DFT results

Ag2ZnSiS4 (Pc), interstitial H, in the growth that favours it most by r2SCAN with HSE06 band edges → formation energy E_f of the defect with charge +1 for a Fermi level at the top of the valence band 0.07 eV, formation energy E_f of the defect with charge 0 for a Fermi level at the top of the valence band 2.78 eV, formation energy E_f of the defect with charge -1 for a Fermi level at the top of the valence band 3.82 eV
barium carbonate (Pmmn), vacant barium site (Vac_{Ba}), in the growth that favours it most by r2SCAN with HSE06 band edges → formation energy E_f of the defect with charge 0 for a Fermi level at the top of the valence band 3.00 eV, formation energy E_f of the defect with charge -1 for a Fermi level at the top of the valence band 3.21 eV, formation energy E_f of the defect with charge -2 for a Fermi level at the top of the valence band 4.91 eV
oldhamite (calcium monosulfide), lithium in an interstitial position (Li_{i}), in the growth that favours it most by r2SCAN with HSE06 band edges → formation energy E_f of the defect with charge +1 for a Fermi level at the top of the valence band -1.92 eV, formation energy E_f of the defect with charge 0 for a Fermi level at the top of the valence band 1.45 eV
dicalcium hexaborate (P21/c), vacant calcium site (Vac_{Ca}), site 4e at 0.03 0.01 0.28, in the growth that favours it most by r2SCAN with HSE06 band edges → formation energy E_f of the defect with charge +2 for a Fermi level at the top of the valence band 2.97 eV, formation energy E_f of the defect with charge -1 for a Fermi level at the top of the valence band 4.72 eV, formation energy E_f of the defect with charge -2 for a Fermi level at the top of the valence band 7.23 eV
strontium copper arsenide (SrCuAs) (P63/mmc), germanium incorporated on the arsenic sublattice (Ge_{As}), in the growth that favours it most by r2SCAN with HSE06 band edges (remark: further charges may be stable) → formation energy E_f of the defect with charge -1 for a Fermi level at the top of the valence band 0.19 eV
ZnInAsTe (R3m), In vacancy, in the growth that favours it most by r2SCAN+rVV10 with HSE06 band edges (remark: further charges may be stable) → formation energy E_f of the defect with charge 0 for a Fermi level at the top of the valence band 3.21 eV, formation energy E_f of the defect with charge -1 for a Fermi level at the top of the valence band 3.98 eV, formation energy E_f of the defect with charge -3 for a Fermi level at the top of the valence band 4.76 eV
B-ditantalum pentoxide, gold incorporated on the tantalum sublattice (Au_{Ta}), in the growth that favours it most by r2SCAN with HSE06 band edges → formation energy E_f of the defect with charge +3 for a Fermi level at the top of the valence band 2.75 eV, formation energy E_f of the defect with charge +1 for a Fermi level at the top of the valence band 3.50 eV, formation energy E_f of the defect with charge 0 for a Fermi level at the top of the valence band 4.48 eV, formation energy E_f of the defect with charge -1 for a Fermi level at the top of the valence band 6.63 eV, formation energy E_f of the defect with charge -2 for a Fermi level at the top of the valence band 8.92 eV, formation energy E_f of the defect with charge -3 for a Fermi level at the top of the valence band 12.11 eV
In2ZnSe2S2 (P1), nitrogen incorporated on the sulfur sublattice (N_{S}), site 1a at 0.35 0.37 0.25, in the growth that favours it most by r2SCAN+rVV10 with HSE06 band edges → formation energy E_f of the defect with charge +3 for a Fermi level at the top of the valence band 3.81 eV, formation energy E_f of the defect with charge +2 for a Fermi level at the top of the valence band 3.52 eV, formation energy E_f of the defect with charge 0 for a Fermi level at the top of the valence band 2.98 eV, formation energy E_f of the defect with charge -1 for a Fermi level at the top of the valence band 4.02 eV
3C-carborundum, lanthanum incorporated on the carbon sublattice (La_{C}), in the growth that favours it most by r2SCAN with HSE06 band edges (remark: further charges may be stable) → formation energy E_f of the defect with charge +3 for a Fermi level at the top of the valence band 8.06 eV, formation energy E_f of the defect with charge +2 for a Fermi level at the top of the valence band 9.07 eV, formation energy E_f of the defect with charge +1 for a Fermi level at the top of the valence band 10.94 eV, formation energy E_f of the defect with charge 0 for a Fermi level at the top of the valence band 12.84 eV, formation energy E_f of the defect with charge -1 for a Fermi level at the top of the valence band 15.46 eV
B4 magnesium selenide, lithium in an interstitial position (Li_{i}), in the growth that favours it most by r2SCAN+rVV10 with HSE06 band edges → formation energy E_f of the defect with charge +1 for a Fermi level at the top of the valence band -2.13 eV, formation energy E_f of the defect with charge 0 for a Fermi level at the top of the valence band 1.49 eV
LaV2O9I (Pbcm), zirconium incorporated on the lanthanum sublattice (Zr_{La}), in equilibrium with the phases into which the crystal would decompose by r2SCAN with HSE06 band edges → formation energy E_f of the defect with charge +1 for a Fermi level at the top of the valence band -0.70 eV, formation energy E_f of the defect with charge 0 for a Fermi level at the top of the valence band 2.19 eV
MgGe2O5 (P-1), chlorine incorporated on the oxygen sublattice (Cl_{O}), site 2i at 0.31 0.36 0.62, in the growth that favours it most by r2SCAN with HSE06 band edges → formation energy E_f of the defect with charge +1 for a Fermi level at the top of the valence band -0.83 eV, formation energy E_f of the defect with charge -1 for a Fermi level at the top of the valence band 8.26 eV